First-principles data

Q: What does DFT (r2SCAN) give for spinel MnSc2Se4(111) surface (terminated by a half layer of Sc over Mn, from the bulk band edges)?
A: The surface ionization energy is 5.2 eV.